Simulation summary

| Compound | Space group | Method | Crystallographic density D<sub>x</sub> [g/cm3] | Cohesive energy per atom [eV atom⁻¹] | N(E<sub>F</sub>) [per eV per atom] |
|---|---|---|---|---|---|
| tetragonal Be2 C2 Sc1 | I4/mmm | r2SCAN | 3.42 | 5.56 | 0.278 |